First-principles data

CuSbTeS (Pnma, no. 62) was studied in hybrid DFT (HSE06), where its unit cell volume (Z = 4) equals 399.5 Å³.
LaNi (Cmcm) was studied in HSE06+D3, where its unit cell volume equals 168.8 Å³, its number of formula units Z equals 4 and its volume per atom equals 21.10 Å³.
Within DFT (PBE), Zn6Cu2CO (P4/mmm) is found to have a unit cell volume (10 atoms) of 140.7 Å³.
Within HSE06+D3, AgBiOSe (P4/nmm) is found to have a unit cell volume of 143.8 Å³ and a number of atoms in the cell of 8.
Within DFT-LDA, rubidium auride (Pm-3m, no. 221) is found to have a unit cell volume of 59.72 Å³, a number of formula units Z of 1 and a volume per atom of 29.86 Å³.
Within DFT (PBEsol), δ-titanium hydride (Fm-3m, no. 225) is found to have a unit cell volume of 83.75 Å³ and a number of formula units Z of 4.
Within rev-vdW-DF2, Sn2S3Se (P3m1, no. 156) is found to have a unit cell volume (6 atoms) of 136.5 Å³ and a volume per atom of 22.76 Å³.
Within PET-OMat-S (machine-learned potential), NiZr2 (I4/mcm, no. 140) is found to have a unit cell volume (12 atoms) of 221.4 Å³.